First-principles data

Compound & Space group & Theory & Calculated smallest direct gap [eV] \\
\hline
monoclinic In₂AlAs₂P & #8 & DFT-PBEsol & 0.618 \\